Calculated properties

We ran r2SCAN on kesterite ZnCu2SiTe4 and found that its E_f is -0.23 eV atom⁻¹.

We ran r2SCAN on hexagonal Mn3Ti3Ge2Si (P-62m) and found that its spectral extent of optical hyperbolicity is 0.00 eV and its mean imaginary part of the interband dielectric function from 800 to 2500 nm is 33.